Computed values

HfZrRuCo (F-43m) was studied in PBEsol+DMFT, where its γ equals 17.156 mJ/(mol K²).
Within PBEsol+DMFT, the (110) tetragonal Ru-Co-Cu-Al compound Ru₂CoCuAl₂ surface (P4/mmm) (4.1 Å film) is found to have a γ of 34.350 mJ/(mol K²).
Within PBEsol+DMFT, the (101̄1) rhombohedral Pd-Ni compound Pd₂Ni₃ surface (R3̄m) (4.5 Å film) is found to have a γ of 106.65 mJ/(mol K²).
tetragonal titanium nickel phosphide TiNi₂P₂ (I4/mmm) (on the lattice of ScNi2P2) was studied in PBEsol+DMFT, where its γ equals 6.380 mJ/(mol K²).
Within PBEsol+DMFT, tetragonal Co-Ru-Ag compound CoRu₂Ag (P4/mmm) is found to have a γ of 27.916 mJ/(mol K²).
Within PBEsol+DMFT, infinite-layer NiYO₂ (P4/mmm) is found to have a γ of 23.648 mJ/(mol K²).
Within PBEsol+DMFT, BaSrCo4P8 (P4/mmm) (+1% biaxial strain in the (001) plane) is found to have a γ of 27.68 mJ/(mol K²).
tetragonal ruthenium iridium silicide Ru₂IrSi₃ (P4/mmm) was studied in PBEsol+DMFT, where its γ equals 7.662 mJ/(mol K²).
Within PBEsol+DMFT, rhombohedral V-W compound V₆W (R3̄) is found to have a γ of 29.442 mJ/(mol K²).
Within PBEsol+DMFT, monoclinic Ir-Rh-Al compound IrRhAl₆ (C2/m) is found to have a γ of 4.160 mJ/(mol K²).
Within PBEsol+DMFT, tetragonal Co-Ag-Al-Sn compound Co₄Ag₂AlSn (P4/mmm) (1 + 1 superlattice) is found to have a γ of 66.552 mJ/(mol K²).
tetragonal cobalt boride Co₂B (I4/mcm) was studied in PBEsol+DMFT, where its γ equals 32.61 mJ/(mol K²). In experiments on it, the Sommerfeld coefficient is 13.401 mJ/(mol K²).
Within PBEsol+DMFT, cubic rhodium gold germanide Rh₂AuGe (Fm3̄m) is found to have a γ of 3.644 mJ/(mol K²).
Within PBEsol+DMFT, hexagonal hafnium palladium antimonide HfPdSb (P6̄2m) (-0.5% biaxial strain in the (0001) plane) is found to have a γ of 6.750 mJ/(mol K²).
hexagonal vanadium molybdenum nitride VMo₃N₄ (P6̄m2) (+2.4% shear strain between [0001] and [1-100]) was studied in PBEsol+DMFT, where its γ equals 8.416 mJ/(mol K²).
Within PBEsol+DMFT, the (112̄0) trigonal titanium vanadium nitride TiVN surface (P3m1) (7.2 Å film) is found to have a γ of 12.924 mJ/(mol K²).